| crystal | symmetry | functional | result |
|---|---|---|---|
| ZnCu2Ca6 | Immm | r²SCAN | plasma frequency 2.41 eV; rms Fermi velocity 2.74 ×10⁵ m/s; resistivity times mean free path 25.5 ×10⁻¹⁶ Ω m²; lowest plasma frequency 2.15 eV; highest plasma frequency 2.75 eV; resistivity times mean free path along best axis 20.3 ×10⁻¹⁶ Ω m² |
| CuLaGe | P-6m2 | r²SCAN | plasma frequency 2.42 eV; rms Fermi velocity 3.31 ×10⁵ m/s; resistivity times mean free path 34.0 ×10⁻¹⁶ Ω m²; lowest plasma frequency 1.76 eV; highest plasma frequency 2.69 eV; resistivity times mean free path along best axis 31.0 ×10⁻¹⁶ Ω m² |
| GaNiMo | Imma | r²SCAN | plasma frequency 3.45 eV; rms Fermi velocity 3.25 ×10⁵ m/s; resistivity times mean free path 15.2 ×10⁻¹⁶ Ω m²; lowest plasma frequency 3.16 eV; highest plasma frequency 3.92 eV; resistivity times mean free path along best axis 12.1 ×10⁻¹⁶ Ω m² |
| Sr2CoPtO6 | P21/c | r²SCAN+U | plasma frequency 1.52 eV; rms Fermi velocity 1.67 ×10⁵ m/s; resistivity times mean free path 38.3 ×10⁻¹⁶ Ω m²; lowest plasma frequency 1.48 eV; highest plasma frequency 1.58 eV; resistivity times mean free path along best axis 37.1 ×10⁻¹⁶ Ω m² |
| Pu7PBr12 | R-3 | r²SCAN+U | plasma frequency 0.32 eV; rms Fermi velocity 0.35 ×10⁵ m/s; resistivity times mean free path 203 ×10⁻¹⁶ Ω m²; lowest plasma frequency 0.32 eV; highest plasma frequency 0.33 eV; resistivity times mean free path along best axis 188 ×10⁻¹⁶ Ω m² |
| Zn2Cu3Sr | Cmcm | r²SCAN | plasma frequency 4.43 eV; rms Fermi velocity 5.42 ×10⁵ m/s; resistivity times mean free path 15.0 ×10⁻¹⁶ Ω m²; lowest plasma frequency 3.36 eV; highest plasma frequency 4.95 eV; resistivity times mean free path along best axis 12.4 ×10⁻¹⁶ Ω m² |
| CrMo6Nb | Amm2 | r²SCAN | plasma frequency 6.11 eV; rms Fermi velocity 7.18 ×10⁵ m/s; resistivity times mean free path 10.2 ×10⁻¹⁶ Ω m²; lowest plasma frequency 6.02 eV; highest plasma frequency 6.25 eV; resistivity times mean free path along best axis 9.92 ×10⁻¹⁶ Ω m² |
| Ru2EuBa3O9 | P63/mmc | r²SCAN | plasma frequency 0.25 eV; rms Fermi velocity 0.25 ×10⁵ m/s; resistivity times mean free path 210 ×10⁻¹⁶ Ω m²; lowest plasma frequency 0.06 eV; highest plasma frequency 0.30 eV; resistivity times mean free path along best axis 144 ×10⁻¹⁶ Ω m² |
| Zn5AuAg | Imma | r²SCAN | plasma frequency 6.30 eV; rms Fermi velocity 10.6 ×10⁵ m/s; resistivity times mean free path 13.6 ×10⁻¹⁶ Ω m²; lowest plasma frequency 5.58 eV; highest plasma frequency 6.72 eV; resistivity times mean free path along best axis 12.1 ×10⁻¹⁶ Ω m² |
| CaGeP | P4/nmm | r²SCAN | plasma frequency 4.45 eV; rms Fermi velocity 8.35 ×10⁵ m/s; resistivity times mean free path 22.6 ×10⁻¹⁶ Ω m²; lowest plasma frequency 2.40 eV; highest plasma frequency 5.18 eV; resistivity times mean free path along best axis 17.6 ×10⁻¹⁶ Ω m² |
| Cu2SbBr6 | C2/m | r²SCAN+U+rVV10 | plasma frequency 0.96 eV; rms Fermi velocity 1.74 ×10⁵ m/s; resistivity times mean free path 98.5 ×10⁻¹⁶ Ω m²; lowest plasma frequency 0.40 eV; highest plasma frequency 1.32 eV; resistivity times mean free path along best axis 51.1 ×10⁻¹⁶ Ω m² |
| Cu4MgSc2Y | R-3m | r²SCAN | plasma frequency 3.72 eV; rms Fermi velocity 3.94 ×10⁵ m/s; resistivity times mean free path 15.5 ×10⁻¹⁶ Ω m²; lowest plasma frequency 3.62 eV; highest plasma frequency 3.92 eV; resistivity times mean free path along best axis 14.3 ×10⁻¹⁶ Ω m² |
| Ta2CrMn8Al | Cm | r²SCAN | plasma frequency 1.16 eV; rms Fermi velocity 1.09 ×10⁵ m/s; resistivity times mean free path 44.8 ×10⁻¹⁶ Ω m²; lowest plasma frequency 0.81 eV; highest plasma frequency 1.45 eV; resistivity times mean free path along best axis 30.4 ×10⁻¹⁶ Ω m² |
| ordered ScGa0.5Al1.5 | Fmmm | r²SCAN | plasma frequency 4.27 eV; rms Fermi velocity 6.09 ×10⁵ m/s; resistivity times mean free path 17.5 ×10⁻¹⁶ Ω m²; lowest plasma frequency 3.68 eV; highest plasma frequency 5.23 eV; resistivity times mean free path along best axis 12.0 ×10⁻¹⁶ Ω m² |
| L12 SnPt3 | - | r²SCAN | plasma frequency 2.36 eV; rms Fermi velocity 3.37 ×10⁵ m/s; resistivity times mean free path 31.9 ×10⁻¹⁶ Ω m² |
| Ni3Rh2Ir2 | C2/m | r²SCAN | plasma frequency 4.29 eV; rms Fermi velocity 2.86 ×10⁵ m/s; resistivity times mean free path 8.76 ×10⁻¹⁶ Ω m²; lowest plasma frequency 3.80 eV; highest plasma frequency 4.54 eV; resistivity times mean free path along best axis 7.88 ×10⁻¹⁶ Ω m² |
| Fe2La2Ge2C | C2/m | r²SCAN | plasma frequency 0.89 eV; rms Fermi velocity 2.31 ×10⁵ m/s; resistivity times mean free path 155 ×10⁻¹⁶ Ω m²; lowest plasma frequency 0.79 eV; highest plasma frequency 0.96 eV; resistivity times mean free path along best axis 138 ×10⁻¹⁶ Ω m² |
| RuZnMg2O6 | R3 | r²SCAN | plasma frequency 0.76 eV; rms Fermi velocity 0.91 ×10⁵ m/s; resistivity times mean free path 82.4 ×10⁻¹⁶ Ω m²; lowest plasma frequency 0.75 eV; highest plasma frequency 0.78 eV; resistivity times mean free path along best axis 80.6 ×10⁻¹⁶ Ω m² |
| Co2CaAsP | I4mm | r²SCAN | plasma frequency 4.25 eV; rms Fermi velocity 4.89 ×10⁵ m/s; resistivity times mean free path 14.1 ×10⁻¹⁶ Ω m²; lowest plasma frequency 4.01 eV; highest plasma frequency 4.69 eV; resistivity times mean free path along best axis 12.6 ×10⁻¹⁶ Ω m² |
| PdTa2S6 | C2/m | r²SCAN+rVV10 | plasma frequency 0.80 eV; rms Fermi velocity 2.56 ×10⁵ m/s; resistivity times mean free path 228 ×10⁻¹⁶ Ω m²; lowest plasma frequency 0.16 eV; highest plasma frequency 1.30 eV; resistivity times mean free path along best axis 91.8 ×10⁻¹⁶ Ω m² |
| CaCu4Zn8 | I4/mmm | r²SCAN | plasma frequency 5.47 eV; rms Fermi velocity 7.12 ×10⁵ m/s; resistivity times mean free path 13.0 ×10⁻¹⁶ Ω m²; lowest plasma frequency 5.46 eV; highest plasma frequency 5.48 eV; resistivity times mean free path along best axis 12.3 ×10⁻¹⁶ Ω m² |
| rock-salt HoTe | Fm-3m | r²SCAN+rVV10 | plasma frequency 6.16 eV; rms Fermi velocity 8.74 ×10⁵ m/s; resistivity times mean free path 11.8 ×10⁻¹⁶ Ω m² |
| Sn4Mn4La3 | Immm | r²SCAN | plasma frequency 1.54 eV; rms Fermi velocity 2.07 ×10⁵ m/s; resistivity times mean free path 46.0 ×10⁻¹⁶ Ω m²; lowest plasma frequency 1.40 eV; highest plasma frequency 1.72 eV; resistivity times mean free path along best axis 37.2 ×10⁻¹⁶ Ω m² |
| Y3AsTe2 | C2/m | r²SCAN+rVV10 | plasma frequency 3.57 eV; rms Fermi velocity 5.73 ×10⁵ m/s; resistivity times mean free path 22.9 ×10⁻¹⁶ Ω m²; lowest plasma frequency 2.94 eV; highest plasma frequency 3.90 eV; resistivity times mean free path along best axis 19.3 ×10⁻¹⁶ Ω m² |